Simulation summary

At the DFT-r2SCAN level, CaCd2Zn in Cmcm shows an average formation energy E_f for a vacancy set of 0.77 eV.